First-principles data

Task: estimate the HSE06 + SOC result for Ba₃CrO₆ (No. 36) (remark: The electrons are so heavy that they may hop rather than move in bands, which the calculation assumes).
Answer: thermoelectric power of the undoped crystal parallel to the a axis at 900 K -1036 μV K⁻¹, undoped b-axis Seebeck coefficient at 900 K -1089 μV K⁻¹ and Seebeck tensor component Scc at 900 K without doping 1054 μV K⁻¹

Task: estimate the DFT-r2SCAN result for CeHPo (No. 187).
Answer: Ce 5d orbital occupancy per atom 2.0, occupied Ce 5d band centre relative to the VBM -2.76 eV, Ce 4f orbital occupancy per atom 1.2, occupied Ce 4f band centre relative to the VBM -0.29 eV, H 1s orbital occupancy per atom 1.2 and occupied H 1s band centre relative to the VBM -3.43 eV

Task: estimate the DFT-r2SCAN result for orthorhombic InO₄V.
Answer: elastic modulus c44 49.0 GPa, elastic modulus c55 52.3 GPa and elastic modulus c66 36.6 GPa

Q: What does DFT-r2SCAN give for Cu6TaVSe8 (P-4m2)?
A: The E_hull is 0.0 meV/atom, the cohesive energy per atom is 4.10 eV atom⁻¹, the crystallographic density Dx is 5.82 g/cm^3 and the formation energy per atom including spin-orbit coupling is -0.586 eV atom⁻¹.

Q: What does r2SCAN+rVV10 give for Ba₂S₃Sr (No. 164)?
A: The modulus of rigidity is 28.9 GPa, the Young modulus is 72.4 GPa, the Poisson's coefficient ν is 0.25, the crystallographic density Dx is 4.12 g/cm^3, the bulk modulus is 48.8 GPa and the universal elastic anisotropy (AU) is 0.83.

Task: estimate the DFT-HSE06 result for CsCuCl2F (Fmmm).
Answer: calculated band-gap energy 2.63 eV

Task: estimate the Stillinger-Weber (force field) result for ordered CdS₀.₄Se₀.₆ (No. 160) (-1% biaxial strain in the (0001) plane).
Answer: lowest optical-branch frequency at the BZ center (negative for an imaginary mode) 44.53 cm⁻¹

Q: What does r2SCAN+rVV10 give for BaAg2SbSe4 (I222)?
A: The Ag 4d orbital occupancy per atom is 9.8, the band center ε_4d − EF of occupied Ag states is -4.26 eV, the Ba 5p orbital occupancy per atom is 6.0, the band center ε_5p − EF of occupied Ba states is -13.57 eV, the Sb 5s orbital occupancy per atom is 1.8 and the band center ε_5s − EF of occupied Sb states is -9.80 eV.

Q: What does DFT-r2SCAN give for Be₂GeLa₂O₇ (No. 113) (remark: signs depend on the cell's orientation)?
A: The electro-optic coefficient r41 is -0.31 pm/V and the electro-optic coefficient r63 is -0.24 pm/V.

Task: estimate the DFT-r2SCAN result for CuMg₃ (No. 62).
Answer: ε2^inter(0.5 eV) 128, ε2^inter(0.75 eV) 100, ε2^inter(1 eV) 80, ε2^inter(1.25 eV) 50, ε2^inter(1.5 eV) 26 and ε2^inter(2 eV) 12

Q: What does r2SCAN+rVV10 with HSE06 band edges give for a half-Heusler TmNiSb(110)/cubic FeSi(110) heterostructure (remark: 4f levels left out)?
A: The valence band offset Ev(TmNiSb) − Ev(FeSi) is 0.26 eV and the conduction band offset Ec(TmNiSb) − Ec(FeSi) is -0.82 eV.

Q: What does DFT-r2SCAN give for As2O5 (P212121) (at 300 K)?
A: The median phonon MFP for thermal transport is 17 nm, the median vg of heat-carrying phonons is 2.9 km/s and the median phonon scattering time for heat-carrying modes is 6.2 ps.

Q: What does HSE06 + SOC give for hole transport in CuGaHg₂S₄ (No. 82)?
A: The maximum power factor divided by relaxation time at room temperature is 16 ×10¹⁰ W/(m K² s), the maximum power factor divided by relaxation time at 600 K is 42 ×10¹⁰ W/(m K² s) and the maximum power factor divided by relaxation time at 900 K is 67 ×10¹⁰ W/(m K² s).

Q: What does r2SCAN+rVV10 give for C₁₄H₁₆Cu₂I₂N₂S (No. 2)?
A: The E_hull is 172 meV/atom, the cohesive energy per atom is 4.65 eV atom⁻¹, the crystallographic density Dx is 2.38 g/cm^3 and the formation energy per atom including spin-orbit coupling is -0.077 eV atom⁻¹.

Q: What does r2SCAN+U give for the (110) surface of HfO₉V₃ (No. 9) (O termination above O, O and HfVO and, on the other side, V termination above O)?
A: The average surface energy is 0.70 J/m2 and the half the trace of the mean surface stress tensor (tensile positive) is 0.1 N/m.

Task: estimate the PBEsol+DMFT at 600 K with a fixed double counting result for Lu2Co15Ru2 (P63/mmc).
Answer: magnetic-ion share of the DMFT DOS at the gap edge where that share is smaller (0 if gapless or if a wide band sets the gap) 0.00 %

Task: estimate the DFT-r2SCAN result for HfN on BAs(110).
Answer: γ_int 1.58 J/m2

Q: What does DFT-r2SCAN give for Cs2PbPuO6 (C2/m)?
A: The me* along b is 15 m₀ and the electron effective mass at 25° from the normal to the ab plane is 36 m₀.

Q: What does r2SCAN+rVV10 with HSE06 band edges give for Ge_{P} in ordered InAs₀.₂₅P₀.₇₅ (No. 38) (site 2b at 0.5 0 0.37)?
A: The (0/-) acceptor level above the valence band is 0.14 eV and the (0/-) acceptor level below the conduction band is 0.96 eV.

Task: estimate the DFT-r2SCAN result for In₂NSr₆ (No. 225).
Answer: volume magnetization μ0M 0.092 T and spin polarisation at the Fermi level -31 %

Task: estimate the r2SCAN with HSE06 band edges result for Li_{Mg} in Mg₂N₂Zn (No. 139).
Answer: (0/-) acceptor level above the valence band 0.08 eV and (0/-) acceptor level below the conduction band 1.25 eV

Task: estimate the r2SCAN+rVV10 result for C₇H₁₁MnN₅O₇ (No. 2).
Answer: Pugh's ductility index (B/G) 2.77, compressional wave velocity 4.13 km/s, S-wave velocity VS 2.04 km/s, Debye-averaged speed of sound 2.29 km/s, Debye temperature 323 K and κph,min 1.0 W m⁻¹ K⁻¹

Q: What does rVV10 give for In4Se3S (Cm) (remark: without LO-TO splitting)?
A: The highest optical phonon frequency at Γ is 256 cm⁻¹.

Q: What does DFT-r2SCAN give for CmSiO₄ (No. 141)?
A: The wavelength of the dip in reflectivity is 410 nm and the R_min at the reflectivity dip is 3 %.